{"formula": "MgNi5Sn", "sg": "P4/mmm", "case": "on the lattice of MgPd5Sn", "xc": "PBEsol+DMFT", "Sommerfeld coefficient γ [mJ/(mol K²)]": 68.474}
{"formula": "Co2AlGe2", "sg": "P-3m1", "xc": "PBEsol+DMFT", "Sommerfeld coefficient γ [mJ/(mol K²)]": 4.780}
{"formula": "monoclinic PtIn2", "sg": "C2/m", "xc": "r2SCAN", "formation energy relative to the convex hull [meV atom⁻¹]": 105, "cohesive energy [eV atom⁻¹]": 4.00, "density of states at the Fermi level [per eV per atom]": 0.33, "unenhanced Sommerfeld coefficient γ [mJ/(mol K²)]": 2.31, "mass density [g/cm³]": 11.25, "ΔH_f (incl. SOC) [eV atom⁻¹]": -0.481, "experimental value": "PtIn2 (damiaoite, Fm-3m): density = 10.94 g/cm³"}
{"formula": "tetragonal IrPtGa2", "sg": "P4/mmm", "xc": "r2SCAN", "formation energy relative to the convex hull [meV atom⁻¹]": 103, "cohesive energy [eV atom⁻¹]": 5.09, "density of states at the Fermi level [per eV per atom]": 0.25, "unenhanced Sommerfeld coefficient γ [mJ/(mol K²)]": 2.32, "mass density [g/cm³]": 15.28, "ΔH_f (incl. SOC) [eV atom⁻¹]": -0.442}
{"formula": "Mo2CoP", "sg": "Amm2", "xc": "PBEsol+DMFT", "Sommerfeld coefficient γ [mJ/(mol K²)]": 2.440}
{"formula": "tetragonal Ca2IrInC", "sg": "P4/mmm", "xc": "r2SCAN", "formation energy relative to the convex hull [meV atom⁻¹]": 47, "cohesive energy [eV atom⁻¹]": 4.69, "density of states at the Fermi level [per eV per atom]": 0.24, "unenhanced Sommerfeld coefficient γ [mJ/(mol K²)]": 2.80, "mass density [g/cm³]": 6.49, "ΔH_f (incl. SOC) [eV atom⁻¹]": -0.427}
{"formula": "YScO3", "sg": "Ibca", "xc": "r2SCAN", "phonon entropy S_ph(50 K) [J/(mol K)]": 3.0, "phonon entropy S_ph(100 K) [J/(mol K)]": 16.5, "phonon entropy S_ph(200 K) [J/(mol K)]": 55.0, "phonon entropy S_ph(298 K) [J/(mol K)]": 90.0, "phonon entropy S_ph(600 K) [J/(mol K)]": 166.5, "phonon entropy S_ph(1000 K) [J/(mol K)]": 227.5}
{"formula": "cubic Rb2TiBr6", "sg": "Fm-3m", "xc": "r2SCAN+rVV10", "phonon entropy S_ph(50 K) [J/(mol K)]": 99.0, "phonon entropy S_ph(100 K) [J/(mol K)]": 207.0, "phonon entropy S_ph(200 K) [J/(mol K)]": 344.7, "phonon entropy S_ph(298 K) [J/(mol K)]": 430.2, "phonon entropy S_ph(600 K) [J/(mol K)]": 585.0, "phonon entropy S_ph(1000 K) [J/(mol K)]": 699.3}
{"formula": "orthorhombic Sc3Pd5", "sg": "Cmmm", "xc": "r2SCAN", "formation energy relative to the convex hull [meV atom⁻¹]": 22, "cohesive energy [eV atom⁻¹]": 4.97, "density of states at the Fermi level [per eV per atom]": 0.50, "unenhanced Sommerfeld coefficient γ [mJ/(mol K²)]": 9.52, "mass density [g/cm³]": 8.26}
{"formula": "tetragonal YV2Al4", "sg": "I4/mmm", "xc": "r2SCAN", "cohesive energy [eV atom⁻¹]": 4.42, "density of states at the Fermi level [per eV per atom]": 0.44, "unenhanced Sommerfeld coefficient γ [mJ/(mol K²)]": 7.28, "mass density [g/cm³]": 4.14}
{"formula": "orthorhombic CoNi", "sg": "Pmma", "case": "at 20 GPa", "xc": "PBEsol+DMFT", "Sommerfeld coefficient γ [mJ/(mol K²)]": 36.10}
{"formula": "Ti3Ge", "sg": "Cmcm", "xc": "r2SCAN", "formation energy relative to the convex hull [meV atom⁻¹]": 47, "cohesive energy [eV atom⁻¹]": 4.94, "density of states at the Fermi level [per eV per atom]": 0.61, "unenhanced Sommerfeld coefficient γ [mJ/(mol K²)]": 5.76, "mass density [g/cm³]": 5.60}
{"formula": "tetragonal CrGeWO6", "sg": "P42nm", "xc": "r2SCAN+U", "isochoric molar heat capacity at 50 K [J/(mol K)]": 12.6, "isochoric molar heat capacity at 100 K [J/(mol K)]": 47.7, "isochoric molar heat capacity at 200 K [J/(mol K)]": 116.1, "isochoric molar heat capacity at 298 K [J/(mol K)]": 157.5, "isochoric molar heat capacity at 600 K [J/(mol K)]": 203.4, "isochoric molar heat capacity at 1000 K [J/(mol K)]": 216.0}
{"formula": "rhombohedral Nb2V3Fe", "sg": "R-3m", "xc": "r2SCAN", "formation energy relative to the convex hull [meV atom⁻¹]": 0.0, "cohesive energy [eV atom⁻¹]": 5.33, "density of states at the Fermi level [per eV per atom]": 0.82, "unenhanced Sommerfeld coefficient γ [mJ/(mol K²)]": 11.64, "mass density [g/cm³]": 7.48}
{"formula": "triclinic ZnS2O7", "sg": "P-1", "xc": "r2SCAN", "phonon entropy S_ph(50 K) [J/(mol K)]": 16, "phonon entropy S_ph(100 K) [J/(mol K)]": 52, "phonon entropy S_ph(200 K) [J/(mol K)]": 120, "phonon entropy S_ph(298 K) [J/(mol K)]": 177, "phonon entropy S_ph(600 K) [J/(mol K)]": 307, "phonon entropy S_ph(1000 K) [J/(mol K)]": 421}
{"formula": "trigonal Ta2WVTe8", "sg": "P3m1", "xc": "PBEsol+DMFT", "Sommerfeld coefficient γ [mJ/(mol K²)]": 37.76}
{"formula": "orthorhombic La4MgAg3", "sg": "Pmmm", "xc": "r2SCAN", "formation energy relative to the convex hull [meV atom⁻¹]": 21, "cohesive energy [eV atom⁻¹]": 3.47, "density of states at the Fermi level [per eV per atom]": 0.84, "unenhanced Sommerfeld coefficient γ [mJ/(mol K²)]": 15.92, "mass density [g/cm³]": 6.56}
{"formula": "cubic CrMnRhGa", "sg": "F-43m", "xc": "r2SCAN", "formation energy relative to the convex hull [meV atom⁻¹]": 0.0, "cohesive energy [eV atom⁻¹]": 4.19, "density of states at the Fermi level [per eV per atom]": 0.37, "unenhanced Sommerfeld coefficient γ [mJ/(mol K²)]": 3.48, "mass density [g/cm³]": 8.41}
{"formula": "hexagonal Mn3SbO8", "sg": "P63mc", "xc": "r2SCAN+U", "formation energy relative to the convex hull [meV atom⁻¹]": 95, "density of states at the Fermi level [per eV per atom]": 0.22, "unenhanced Sommerfeld coefficient γ [mJ/(mol K²)]": 6.4, "mass density [g/cm³]": 5.14, "ΔH_f (incl. SOC) [eV atom⁻¹]": -1.734}
{"formula": "tetragonal Pt2RhIn", "sg": "I-4m2", "xc": "r2SCAN", "formation energy relative to the convex hull [meV atom⁻¹]": 78, "cohesive energy [eV atom⁻¹]": 5.11, "density of states at the Fermi level [per eV per atom]": 1.00, "unenhanced Sommerfeld coefficient γ [mJ/(mol K²)]": 9.48, "mass density [g/cm³]": 15.84, "ΔH_f (incl. SOC) [eV atom⁻¹]": -0.296}
{"formula": "CrB-type TaB", "xc": "r2SCAN", "formation energy relative to the convex hull [meV atom⁻¹]": 0.0, "cohesive energy [eV atom⁻¹]": 7.96, "density of states at the Fermi level [per eV per atom]": 0.20, "unenhanced Sommerfeld coefficient γ [mJ/(mol K²)]": 0.96, "mass density [g/cm³]": 14.18, "ΔH_f (incl. SOC) [eV atom⁻¹]": -0.892, "experimental value": "density = 14190 kg/m³ (CrB type)"}
{"formula": "rhombohedral RhIr", "sg": "R-3m", "xc": "r2SCAN", "formation energy relative to the convex hull [meV atom⁻¹]": 2, "cohesive energy [eV atom⁻¹]": 6.31, "density of states at the Fermi level [per eV per atom]": 1.06, "unenhanced Sommerfeld coefficient γ [mJ/(mol K²)]": 5.02, "mass density [g/cm³]": 17.56, "ΔH_f (incl. SOC) [eV atom⁻¹]": -0.035}
{"formula": "tetragonal MgPt5Au2", "sg": "I4/mmm", "xc": "r2SCAN", "formation energy relative to the convex hull [meV atom⁻¹]": 43, "cohesive energy [eV atom⁻¹]": 4.91, "density of states at the Fermi level [per eV per atom]": 0.89, "unenhanced Sommerfeld coefficient γ [mJ/(mol K²)]": 16.72, "mass density [g/cm³]": 18.34, "ΔH_f (incl. SOC) [eV atom⁻¹]": -0.270}
{"formula": "cubic Ti4CoNi", "sg": "F-43m", "case": "double counting: fixed, bands: r2scan, kelvin: 600", "xc": "r2SCAN+DMFT at 600 K with a fixed double counting", "magnetic-ion share of the DMFT DOS at the gap edge where that share is smaller (0 if gapless or if a wide band sets the gap) [%]": 0.00, "electronic heat capacity coefficient by DMFT [mJ/(mol K²)]": 23.4}